## Sr4GeSeI2 (No. 10), neutral I vacancy (site 2 of 2), 32-atom host supercell, chemical potentials taken from the elemental phases
AM05 results
remark: doubtful: it includes the strain energy of another functional's geometry
formation energy: 4.42 eV

## C8H24AsInSi2 (P-1)
r²SCAN+rVV10 results
theoretical E_g: 4.05 eV

## SrZnO2 (Pnma)
r²SCAN+D3(BJ) results
E_form: -2.37 eV per atom

## YbCu2 (No. 74)
r2SCAN results
vibrational free energy at 50 K: 21 meV/atom
vibrational free energy at 100 K: 15 meV/atom
vibrational free energy at 200 K: -10 meV/atom
vibrational free energy at 298 K: -47 meV/atom
vibrational free energy at 600 K: -206 meV/atom
vibrational free energy at 1000 K: -475 meV/atom

## Ca2SiO4 (No. 5)
r²SCAN shifted to the HSE06 gap results
photon energy hν at the 1 per micron onset of direct absorption: 6.49 eV
theoretical absorption onset energy minus bandgap: 0.62 eV
photon energy hν at the 10 per micron onset of direct absorption: 7.25 eV
α at 589 nm (direct transitions only): 0.00 per μm
η_max of an ideal 0.5 μm thick solar cell (direct transitions only): 0.0 %

## La4SbP2S (No. 10)
HSE06 results
E_form: -1.88 eV per atom

## Rb2WO2F4 (C2/m)
r2SCAN results
EFG tensor eigenvalue V_zz for O: -5.76 ×10²¹ V/m²
EFG asymmetry parameter η at the O site: 0.01
size of the O NMR quadrupolar coupling C_Q: 3.57 MHz
max. NQR freq. (O): 1.07 MHz
EFG tensor eigenvalue V_zz for F: -7.92 ×10²¹ V/m²
EFG asymmetry parameter η at the F site: 0.95

## KAg2FeV2O8 (P-3)
r²SCAN+U results
K-projected mean phonon frequency: 99 cm-1
Ag-projected mean phonon frequency: 85 cm-1
Fe-projected mean phonon frequency: 232 cm-1
V-projected mean phonon frequency: 405 cm-1
O-projected mean phonon frequency: 407 cm-1

## RbRhS2 (No. 160)
PBEsol results
remark: doubtful
static relative permittivity: 12.0

## Li2PbGeCl6 (No. 146)
PBEsol results
static relative permittivity: 17.8

## Pd15Zn4Sb (No. 123)
r2SCAN results
L* (CIELAB colour): 83
colour parameter a*: -1
b* (CIELAB color): 1
C* (CIELAB color): 1

## YCuZn4 (No. 160)
SG4 results
mean atomic volume: 16.0 Å3/atom

## C9H4Cl3IO (No. 2)
r²SCAN+rVV10 shifted to the HSE06 gap results
589 nm refractive index along an indicatrix axis inclined at 26° to a: 1.72
RI at 589 nm (vibration direction 22° from b): 1.91
589 nm refractive index for polarization 24° off the c-axis: 2.06

## HgCd2O3 (No. 166)
r2SCAN results
d_NN(Hg–O): 1.98 angstrom
d_NN(Cd–O): 2.30 angstrom

## RuPS (No. 14), CB electrons
r²SCAN + spin-orbit coupling results
remark: The undoped crystal's own electrons and holes change the coefficient by 10 μV/K or more up to 10¹⁸ per cm³ at 600 K and up to 10¹⁹ at 900 K, and the second set's often at heavier doping and lower temperature too. Those values, of which some even have their sign reversed, hang on the gap, and on giving electrons and holes the same relaxation time. r2SCAN usually makes a gap too narrow. HSE06 gives these bands a gap of 1.23 eV
thermoelectric power (TEP) at 600 K with doping of 1e+18 per cubic centimetre: -565 μV/K
thermoelectric power (TEP) at 600 K with doping of 1e+19 per cubic centimetre: -502 μV/K
thermoelectric power (TEP) at 600 K with doping of 1e+20 per cubic centimetre: -308 μV/K
thermoelectric power (TEP) at 600 K with doping of 1e+21 per cubic centimetre: -133 μV/K

## Ti3AlB4 (No. 47)
r2SCAN results
unscreened Drude plasma frequency ħω_p: 3.22 eV
minimum Drude plasma frequency over polarization directions: 2.65 eV
lowest plasmon frequency: 21.35 eV
absorptance averaged over the solar spectrum in the opaque limit: 46 %
visible light transmittance of a 10 nm film: 25 %
hyperbolic window width: 0.00 eV